formula & symmetry & case & method & remark & result \\
\hline
MoMnIrSi & F-43m, no. 216 & - & DFT (r2SCAN) & - & Mo 4d partial density of states at the Fermi level per eV per Mo atom 0.54; Mn 3d partial density of states at the Fermi level per eV per Mn atom 0.13; Ir 5d partial density of states at the Fermi level per eV per Ir atom 0.26; Si 3p partial density of states at the Fermi level per eV per Si atom 0.079 \\
CuSeO3·2H2O & P212121 & - & DFT (r2SCAN) & - & electron band mass 8.30 m₀ \\
CrSnSeF$_2$ & P4/mmm, no. 123 & - & DFT (r2SCAN) & - & log-log slope of magnetic moment versus volume 0.02; bulk modulus (K) 54.5 GPa \\
ScZrFe$_4$ & F-43m, no. 216 & (100) facet & DFT (r2SCAN) & - & E$_{surf}$ 2.3 J m-2 \\
Pb$_2$(Se$_2$)(SeH)$_2$ & P1, no. 1 & - & r2SCAN+rVV10 & - & effective mass of electrons in the [1−10] direction 0.26 m₀; electron mass 20° off the ab-plane normal 0.39 m₀; effective mass of electrons at an angle of 26° to [110] 0.83 m₀ \\
VPdSi & Pnma & - & DFT (r2SCAN) & - & average volume per atom 14 Å3/atom \\
Sc$_4$OsCl$_4$ & C2/c, no. 15 & (110) facet, 15.9 Å thin film & OFR2 & doubtful: it includes the strain energy of another functional's geometry & E$_{surf}$ 0.2 J m-2 \\
HfZrO$_4$ & Pc, no. 7 & (Sc$_\text{Hf}$ + Ta$_\text{Hf}$) complex, chemically ordered alloy & DFT (r2SCAN) & some electrons of Sc_Hf–Ta_Hf(-4) may be the host's own & (-/4-) thermodynamic transition level above the valence band edge 4.40 eV \\
SrPt2Zn & R-3m & - & DFT (r2SCAN) & - & 450 nm reflectance 52 %; 550 nm reflectance 53 %; 633 nm reflectance 51 %; 650 nm reflectance 52 % \\
Ti$_2$VAuC & P4/mmm, no. 123 & - & DFT (r2SCAN) & - & imaginary dielectric function ε$_2$ (interband only) at 0.5 eV 21; imaginary dielectric function ε$_2$ (interband only) at 0.75 eV 27; imaginary dielectric function ε$_2$ (interband only) at 1 eV 23; imaginary dielectric function ε$_2$ (interband only) at 1.25 eV 24; imaginary dielectric function ε$_2$ (interband only) at 1.5 eV 25; imaginary dielectric function ε$_2$ (interband only) at 2 eV 23 \\
Ba$_3$AgTa$_2$O$_9$ & C2/m, no. 12 & - & DFT (r2SCAN) & - & average volume per atom 14 Å3/atom \\
SrDyIO6 & P-31c & - & r2SCAN shifted to the HSE06 gap & - & static index of refraction (electronic only) 1.78; ε$_∞$ 3.16; RI at 589 nm 1.80; long-wavelength Δn 0.072; birefringence (λ = 589 nm) 0.076; Abbe number 46 \\